Computed values

Task: estimate the DFT (r2SCAN) result for a B<sub>i</sub> center in B1 Ir1 in P-6m2 (remark: with the framework broken).
Answer: binding energy of a single interstitial B atom -1.70 eV